First-principles data

formula, symmetry, method, remark, bulk over shear modulus, longitudinal sound speed [km/s], transverse sound speed [km/s], mean sound speed [km/s], Debye temperature [K], minimum lattice thermal conductivity [W/(m K)]
MgCd₂S₃, Cmc2₁, r²SCAN, -, 3.31, 4.64, 2.15, 2.42, 249, 0.59
La2CuSi2, C2/m, r²SCAN, "metallic, and in good metals electrons carry most of the heat", 1.35, 4.48, 2.74, 3.02, 316, 0.68
YZr₂Al₂, P4/mbm, r²SCAN, "metallic, and in good metals electrons carry most of the heat", 1.45, 5.95, 3.57, 3.95, 419, 0.93
ZrNb3Zn8, P3m1, r²SCAN, "metallic, and in good metals electrons carry most of the heat", 1.72, 5.54, 3.17, 3.52, 423, 1.1
AcMn3Cr4O12, Im-3, r2SCAN+U, -, 1.89, 7.56, 4.21, 4.69, 641, 1.9
Mg2SiSe4, Pnma, r²SCAN, -, 1.85, 4.61, 2.59, 2.88, 300, 0.66
LaRh₂SnP, P4/nmm, r²SCAN, "metallic, and in good metals electrons carry most of the heat", 2.84, 4.91, 2.40, 2.70, 301, 0.76
CuTi2O5, C2/c, r²SCAN, -, 2.44, 7.49, 3.86, 4.32, 586, 1.8